* Y$_2$MnRuSi$_2$ (yttrium manganese ruthenium silicide) (space group P$\bar{4}$m2): r2SCAN energy above the hull (EAH) 7 meV atom⁻¹, cohesive energy per atom 5.29 eV per atom, Fermi-level density of states 0.38 per eV per atom, bare Sommerfeld coefficient 5.34 mJ/(mol K²), D$_{calc}$ 5.70 g/cc
* Sr$_2$Ag$_3$Al intermetallic (space group Cm): r2SCAN energy above the hull (EAH) 25 meV atom⁻¹, cohesive energy per atom 2.90 eV per atom, Fermi-level density of states 0.61 per eV per atom, bare Sommerfeld coefficient 8.58 mJ/(mol K²), D$_{calc}$ 5.74 g/cc
* Mn4Se2S3 (space group C2/m): r2SCAN energy above the hull (EAH) 58 meV atom⁻¹, cohesive energy per atom 3.90 eV per atom, Fermi-level density of states 0.30 per eV per atom, bare Sommerfeld coefficient 6.30 mJ/(mol K²), D$_{calc}$ 4.61 g/cc
* Ba$_2$AlSn$_2$ intermetallic (space group C2/m): r2SCAN energy above the hull (EAH) 64 meV atom⁻¹, cohesive energy per atom 3.46 eV per atom, Fermi-level density of states 0.45 per eV per atom, bare Sommerfeld coefficient 5.25 mJ/(mol K²), D$_{calc}$ 4.95 g/cc, formation energy E$_f$ calculated with spin–orbit coupling (SOC) -0.623 eV per atom
* UFe2Si2 (space group I4/mmm): r2SCAN energy above the hull (EAH) 0.0 meV atom⁻¹, cohesive energy per atom 5.25 eV per atom, Fermi-level density of states 0.48 per eV per atom, bare Sommerfeld coefficient 5.60 mJ/(mol K²), D$_{calc}$ 8.63 g/cc, formation energy E$_f$ calculated with spin–orbit coupling (SOC) -0.430 eV per atom; vs observed: Sommerfeld coefficient = 17.5 mJ/(mol K²) (ThCr2Si2 type)
* Ca3Au2Sn3 (space group Cmcm): r2SCAN energy above the hull (EAH) 17 meV atom⁻¹, cohesive energy per atom 3.63 eV per atom, Fermi-level density of states 0.35 per eV per atom, bare Sommerfeld coefficient 6.64 mJ/(mol K²), D$_{calc}$ 7.07 g/cc, formation energy E$_f$ calculated with spin–orbit coupling (SOC) -0.785 eV per atom
* V$_{10}$Si$_6$B (space group P$\bar{3}$1m): r2SCAN energy above the hull (EAH) 0.0 meV atom⁻¹, cohesive energy per atom 5.43 eV per atom, Fermi-level density of states 0.58 per eV per atom, bare Sommerfeld coefficient 23.3 mJ/(mol K²), D$_{calc}$ 5.42 g/cc
* LiCeHf2N4 (space group Cmcm): r2SCAN energy above the hull (EAH) 4 meV atom⁻¹, cohesive energy per atom 6.43 eV per atom, Fermi-level density of states 0.21 per eV per atom, bare Sommerfeld coefficient 4.00 mJ/(mol K²), D$_{calc}$ 9.72 g/cc, formation energy E$_f$ calculated with spin–orbit coupling (SOC) -1.754 eV per atom
* CoNi$_2$ intermetallic (space group C2/c): r2SCAN energy above the hull (EAH) 17 meV atom⁻¹, cohesive energy per atom 4.68 eV per atom, Fermi-level density of states 0.87 per eV per atom, bare Sommerfeld coefficient 6.15 mJ/(mol K²), D$_{calc}$ 9.23 g/cc
* Ga3Bi2 (space group R-3c): r²SCAN+rVV10 energy above the hull (EAH) 178 meV atom⁻¹, cohesive energy per atom 2.66 eV per atom, Fermi-level density of states 0.34 per eV per atom, bare Sommerfeld coefficient 4.00 mJ/(mol K²), D$_{calc}$ 7.87 g/cc, formation energy E$_f$ calculated with spin–orbit coupling (SOC) 0.196 eV per atom
* Mn5Si3-type Y$_5$Si$_3$: r2SCAN energy above the hull (EAH) 0.0 meV atom⁻¹, cohesive energy per atom 5.11 eV per atom, Fermi-level density of states 0.51 per eV per atom, bare Sommerfeld coefficient 9.60 mJ/(mol K²), D$_{calc}$ 4.43 g/cc; vs observed: Sommerfeld coefficient = 22.16 mJ/(mol K²) (low-temperature specific heat), density = 4.514 g/cm³ (X-ray)
* Y$_4$Pd$_6$Pt$_7$ intermetallic (space group Im$\bar{3}$m): r2SCAN energy above the hull (EAH) 79 meV atom⁻¹, cohesive energy per atom 5.61 eV per atom, Fermi-level density of states 0.33 per eV per atom, bare Sommerfeld coefficient 13.1 mJ/(mol K²), D$_{calc}$ 12.89 g/cc, formation energy E$_f$ calculated with spin–orbit coupling (SOC) -0.833 eV per atom
* Ca$_2$Y$_4$Sb$_3$N$_2$ (space group I4/mmm): r²SCAN+rVV10 energy above the hull (EAH) 104 meV atom⁻¹, cohesive energy per atom 5.07 eV per atom, Fermi-level density of states 0.25 per eV per atom, bare Sommerfeld coefficient 6.4 mJ/(mol K²), D$_{calc}$ 5.05 g/cc, formation energy E$_f$ calculated with spin–orbit coupling (SOC) -1.451 eV per atom
* Y$_2$Ga$_9$Sn intermetallic (space group P4/mmm): r2SCAN energy above the hull (EAH) 150 meV atom⁻¹, cohesive energy per atom 3.34 eV per atom, Fermi-level density of states 0.44 per eV per atom, bare Sommerfeld coefficient 12.4 mJ/(mol K²), D$_{calc}$ 6.50 g/cc, formation energy E$_f$ calculated with spin–orbit coupling (SOC) -0.247 eV per atom
* Cs$_4$(O$_2$)$_3$ (space group P1): r2SCAN energy above the hull (EAH) 0.0 meV atom⁻¹, cohesive energy per atom 3.01 eV per atom, Fermi-level density of states 0.74 per eV per atom, bare Sommerfeld coefficient 17.4 mJ/(mol K²), D$_{calc}$ 4.47 g/cc; vs observed: Cs4(O2)3 (cubic D7_3, I-43d): density = 4.25 g/cm³
* Sr$_2$MgGa$_2$ intermetallic (space group C2/m): r2SCAN energy above the hull (EAH) 40 meV atom⁻¹, cohesive energy per atom 2.59 eV per atom, Fermi-level density of states 0.73 per eV per atom, bare Sommerfeld coefficient 8.65 mJ/(mol K²), D$_{calc}$ 3.92 g/cc